Crystal	Space group	Functional	Result
ZrSc4O4	I4/m	DFT (PBEsol)	unit cell volume 219.1 Å³; number of formula units Z 2
Li3Cu	Pm-3m	WC	unit cell volume (Z = 1) 58.59 Å³; volume per atom 14.65 Å³
Zr5Rh4Co	P4/mmm	DFT (PBEsol)	unit cell volume (10 atoms) 168.7 Å³
Mo5Ti3	Im-3m	DFT (PBEsol)	unit cell volume (16 atoms) 243.7 Å³